Computed values

crystal & symmetry & functional & remark & energy of mixing from HfTiGe2Si2 and ZrTiGe2Si2 in the C2 structure [meV/atom] \\
\hline
HfZrTi$_2$Ge$_4$Si$_4$ & #5 & revPBE & doubtful: it includes the strain energy of another functional's geometry & -0.060 \\